crystal	symmetry	method	remark	energy of mixing from AsOF and POF in the Cc structure [meV/atom]
AsPO2F2	P1	optB86b-vdW	doubtful: it includes the strain energy of another functional's geometry	-16.98